r2SCAN+rVV10 run on SnSiF (P-3) finished: E_f = -1.26 eV per atom
r2SCAN run on AmPdSr2O6 (P21/c) finished: E_f = -2.37 eV per atom
PBEsol run on ScIn2Al2N5 (R3m) finished: E_f = -0.85 eV per atom
PET-OMAD-S (machine-learned potential) run on Hf4Si3Ge (Pm-3m) finished: E_f = -0.63 eV per atom